PdOsLa₂ (Amm2) / PET-OMat-S (machine-learned potential) (remark: doubtful: it relaxed to a cell whose proportions differ from the given one's by over 8%) / conventional cell volume (Z = 2) 197.7 Å³
Ga₇N₆Sb (R3m) / SevenNet-0 (machine-learned potential) / conventional cell volume (hexagonal axes, Z = 3) 586.2 Å³
CuNaS (P2₁3) / PBEsol / conventional cell volume 220.4 Å³ / number of atoms in the cell 12
wurtzstannite copper zinc silicon selenide / PBEsol / conventional cell volume (Z = 2) 332.7 Å³
SnGeO₄ (Immm) / MACE-MPA-0 (machine-learned potential) / conventional cell volume 535.4 Å³ / number of formula units Z 8
AlPO4 (Pm) / r2SCAN / conventional cell volume 166.0 Å³ / number of atoms in the cell 12 / volume per atom 13.83 Å³
Pd₃Mg₂As (R-3m) / r2SCAN / conventional cell volume (hexagonal axes, 18 atoms) 299.7 Å³
MnSnS3 (R3c) / r2SCAN / conventional cell volume (hexagonal axes, Z = 6) 623.1 Å³
Sr₂OS (R-3m) / LDA / conventional cell volume (hexagonal axes) 248.9 Å³ / number of formula units Z 3
NbTa₃N₄ (C2/c) / PBEsol / conventional cell volume 334.6 Å³ / number of formula units Z 4
Li₂IBr (P4/mmm) / PBEsol / conventional cell volume 91.88 Å³ / number of atoms in the cell 4
NaHTe (P2₁/m) / HSE06 / conventional cell volume (Z = 2) 146.0 Å³ / volume per atom 24.34 Å³